Computed values

CsAg3Ca4F12 (cesium silver calcium fluoride) (No. 204) | r²SCAN | unit-cell volume: 641.6 Å³ | number of atoms in the cell: 40
Sn5Te4 (tin telluride) (No. 129) | r²SCAN+rVV10 | conventional cell volume (72 atoms): 2251 Å³ | volume per atom: 31.27 Å³